Computed values

Formula	Symmetry	Functional	Remark	Result
BaSr₂Ru₃O₉	Cmmm	SevenNet-l3i5 (machine-learned potential)	-	unit-cell volume (30 atoms) 387.4 Å³; volume per atom 12.91 Å³
Cd₃Mg₂Se₄Te	Imm2	SevenNet-l3i5+D3(BJ) (machine-learned potential)	-	unit cell volume (20 atoms) 572.6 Å³
Ra2ThO4	Pbam	r2SCAN meta-GGA	-	unit cell volume (Z = 2) 287.1 Å³
RbHgGeF₆	P1̄	HSE06 hybrid DFT	-	unit cell volume 373.7 Å³; number of atoms in the cell 18
AgBS₂	C2/c	r2SCAN meta-GGA	-	conventional cell volume (Z = 4) 316.6 Å³
CdSiO3	P21/c	r2SCAN meta-GGA	-	cell volume 763.3 Å³; number of formula units Z 12
BaSrPtZn	R3m	vdW-DF3-opt1	-	unit-cell volume (hexagonal axes) 400.2 Å³; number of atoms in the cell 12
CoMn₂TaO₆	P1	r2SCAN meta-GGA	-	volume of the conventional unit cell (Z = 1) 108.2 Å³
UMoB₄	Cmmm	DFT-LDA	doubtful	unit-cell volume 240.6 Å³; number of formula units Z 4
trigonal YOF	-	r2SCANh	-	cell volume (hexagonal axes, Z = 6) 234.7 Å³
PdPtSeTe	Pmm2	DFT (PBEsol)	-	cell volume V 95.10 Å³; number of atoms in the cell 4
TiSiO₄	F4̄3m	DFT-LDA	-	cell volume V (Z = 4) 487.3 Å³; volume per atom 20.30 Å³
MnAu₆Ag₂	C2/m	DFT (PBEsol)	-	volume of the unit cell (Z = 2) 298.8 Å³; volume per atom 16.60 Å³
Pt3Cd	P4/mmm	SevenNet-l3i5 (machine-learned potential)	-	cell volume (4 atoms) 66.82 Å³; volume per atom 16.70 Å³
RuAl	R-3m	MACE-MPA-0 (machine-learned potential)	-	conventional cell volume (hexagonal axes, 6 atoms) 81.76 Å³; volume per atom 13.63 Å³
WMo₃Ni₄	P6̄m2	DFT (PBE)	-	unit cell volume 108.3 Å³; number of formula units Z 1
NiAl₅O₆(OH)₆	Pmn2₁	r2SCAN+U	-	cell volume V (Z = 2) 356.2 Å³
Pb2AlNbO6	P4/mmm	MACE-MPA-0 (machine-learned potential)	-	unit cell volume (10 atoms) 128.1 Å³
MoPtNi₂	I4/mmm	LAK	-	unit-cell volume 107.3 Å³; number of formula units Z 2
LaAgSb2	P4/nmm	DFT (PBEsol)	-	unit-cell volume (8 atoms) 204.0 Å³
CdMg₃S₂Te₂	Cmm2	DFT (PBEsol)	-	conventional cell volume 446.0 Å³; number of formula units Z 2
Pd₅AlSn	P4/mmm	r2SCAN meta-GGA	-	conventional cell volume (Z = 1) 115.2 Å³
YZrInAl	P4mm	DFT-LDA	-	unit cell volume (Z = 1) 85.98 Å³
Li₂MnSnO₄	P4₁22	r2SCAN+U	-	unit cell volume 332.8 Å³; number of formula units Z 4
Rb₂LiAlF₆	Fm3̄m	DFT (PBEsol)	-	unit cell volume 525.2 Å³; number of formula units Z 4
WMo₃Se₈	Pmm2	rev-vdW-DF2	-	volume of the unit cell (12 atoms) 246.3 Å³; volume per atom 20.53 Å³
K₂CeUS₄	P2/m	r2SCAN+rVV10	-	unit-cell volume (Z = 1) 219.9 Å³
InGa₄P₅	I4̄	DFT (PBEsol)	-	unit cell volume 420.7 Å³; number of formula units Z 2
TiRu₂Al	P4/mmm	r2SCAN meta-GGA	-	cell volume 55.50 Å³; number of atoms in the cell 4; volume per atom 13.88 Å³
CdPb₂As₂	R3̄m	DFT-LDA	-	cell volume V (hexagonal axes, 15 atoms) 373.0 Å³
CrTiO₃F	Cc	DFT (PBE)	-	unit cell volume 258.0 Å³; number of atoms in the cell 24; volume per atom 10.75 Å³
HfTi₃C₃Si	R3m	r2SCAN meta-GGA	-	cell volume (hexagonal axes, Z = 3) 294.7 Å³